{"compound": "MoSSe/Mo0.75W0.25Se2 heterobilayer", "method": "r²SCAN+rVV10 with HSE06 band edges", "remark": "this method failed a lab check: barrier for holes", "band offset VBM(Mo0.75W0.25Se2) − VBM(MoSSe) [eV]": 0.0711}
{"compound": "a-Si0.9Mg0.1O1.9/GaSb interface", "method": "r²SCAN with hybrid band edges", "remark": "a learned potential made the glass; this method failed its lab check", "conduction band offset (Si0.9Mg0.1O1.9 relative to GaSb) [eV]": 3.523, "valence band offset (hole barrier) [eV]": 4.829}
{"compound": "Na2SrNpTe4", "space_group": "P2/m", "method": "r²SCAN+rVV10", "V_zz at the Sr nucleus [×10²¹ V/m²]": 1.56, "electric field gradient asymmetry η at the strontium nucleus": 0.74, "modulus of the strontium nuclear quadrupole coupling e²Qq/h [MHz]": 11.5, "highest zero-field quadrupole resonance frequency of the Sr nuclei [MHz]": 1.83}
{"compound": "SrLaPd4In2", "space_group": "P-6m2", "system": "(10-11) surface, ending in Sr over Pd and, on the other side, ending in In over La", "method": "r2SCAN", "avg. surface energy γ_s [J/m²]": 1.07, "directionally averaged mean tensile surface stress f [N/m]": 1.0}